First-principles data

Compound; Space group; Method; Remark; Result
sulphotsumoite (Bi3Te2S); -; rev-vdW-DF2; -; unit cell volume (Z = 2) 387.8 Å³
Lu2MnCrO7; C2; r2SCAN+U; -; "conventional cell volume 481.8 Å³; number of formula units Z 4"
silica sodalite (SiO2); -; r2SCAN meta-GGA; -; "unit cell volume (Z = 12) 714.2 Å³; volume per atom 19.84 Å³"
K1 Ni1 Sb1 Sr1; Pnma, orthorhombic; r2SCAN meta-GGA; -; "unit cell volume 466.7 Å³; number of atoms in the cell 16"
Al1 As1 Ga2 P2; Imm2, orthorhombic; PET-OMAD-S (machine-learned potential); -; "volume of the conventional unit cell 252.3 Å³; number of atoms in the cell 12; volume per atom 21.03 Å³"
Ba7 La1 Si16; P-3m1, trigonal; r2SCAN+rVV10; -; unit cell volume (24 atoms) 593.3 Å³
ordered W0.5Mo0.5S2; P-6m2, hexagonal; PBE+D3(BJ); -; unit cell volume (6 atoms) 104.0 Å³
Mg1 Ti1; Pmmn, orthorhombic; r2SCAN meta-GGA; -; "unit cell volume 156.7 Å³; number of formula units Z 4"
Cu1 La1; R-3m, rhombohedral; rev-vdW-DF2; -; "cell volume (hexagonal axes) 302.9 Å³; number of formula units Z 6; volume per atom 25.24 Å³"
Ba2SrNiO4; C2/c; rigid-ion Morse (force field); doubtful: it relaxed to a cell whose proportions differ from the given one's by over 8%; unit-cell volume (Z = 4) 575.2 Å³
B2 Cd1; P6/mmm, hexagonal; BEEF-vdW; doubtful: it relaxed to a cell whose proportions differ from the given one's by over 8%; "cell volume 34.91 Å³; number of atoms in the cell 3"
Br4 Li1 Sb1; R-3m, rhombohedral; rVV10; -; unit-cell volume (hexagonal axes, Z = 3) 498.8 Å³
TaNb2C3; P-3m1; PET-MAD-S 1.6 (machine-learned potential); -; "unit-cell volume 67.61 Å³; number of formula units Z 1"
Mn1 Ru1 Se2; P-4m2, tetragonal; DFT-LDA; -; unit cell volume (Z = 1) 75.21 Å³
Cu3 O1 S3 Sr1; Pm, monoclinic; MACE-MPA-0 (machine-learned potential); -; "volume of the conventional unit cell (8 atoms) 158.8 Å³; volume per atom 19.85 Å³"
LaFeGeN; P4/nmm; r2SCAN meta-GGA; -; cell volume (8 atoms) 131.2 Å³
V20RuSi4C7; Cmm2; r2SCAN meta-GGA; -; "volume of the conventional unit cell 709.8 Å³; number of formula units Z 2"
WSnO4; Pnna; DFT-LDA; -; "cell volume (Z = 4) 314.0 Å³; volume per atom 13.09 Å³"
Au1 Hf2 Pt3 Zr2; I4mm, tetragonal; r2SCAN meta-GGA; -; "unit cell volume 304.4 Å³; number of atoms in the cell 16"
Hg1 Li2 O2; R-3m, rhombohedral; r2SCAN meta-GGA; -; "unit cell volume (hexagonal axes) 185.7 Å³; number of atoms in the cell 15; volume per atom 12.38 Å³"
Hg3ZnSTe3; Amm2; r2SCAN+SOC; -; "unit cell volume 495.2 Å³; number of formula units Z 2"
Hf2 O5 Rb2; P4/mmm, tetragonal; SevenNet-l3i5 (machine-learned potential); -; "conventional cell volume 151.3 Å³; number of atoms in the cell 9"
YWC2; Pnma; r2SCAN+D3(BJ)-ATM; -; unit cell volume (Z = 4) 206.9 Å³
alumina (Al2O3); R3m, rhombohedral; MACE-MPA-0 (machine-learned potential); -; "unit-cell volume (hexagonal axes) 139.5 Å³; number of atoms in the cell 15; volume per atom 9.302 Å³"
Cs3 H5 Mn1; I4/mcm, tetragonal; r2SCAN meta-GGA; -; "unit cell volume 872.6 Å³; number of atoms in the cell 36"
TiAlN; I-4m2; DFT (PBEsol); -; "unit cell volume 140.1 Å³; number of atoms in the cell 12"
Ca2 In4 La1 Si4 Y1; C2/m, monoclinic; HSE06 hybrid DFT; -; "volume of the unit cell 597.8 Å³; number of formula units Z 2; volume per atom 24.91 Å³"
F3 Mn1 O1 V1; Pc, monoclinic; r2SCAN+rVV10; -; volume of the unit cell (12 atoms) 139.6 Å³
Y7Cu16CoO32; P1; r2SCAN+U; -; "unit cell volume 601.4 Å³; number of formula units Z 1"
HfTiSn; P63/mmc; r2SCAN meta-GGA; -; "volume of the unit cell 117.8 Å³; number of atoms in the cell 6; volume per atom 19.63 Å³"
Co3 Fe2 Pd1; P4mm, tetragonal; DFT (PBEsol); -; "unit-cell volume 69.48 Å³; number of formula units Z 1"
Ge2 Ta2 Ti1 Zr1; I4mm, tetragonal; r2SCAN meta-GGA; -; conventional cell volume (12 atoms) 214.9 Å³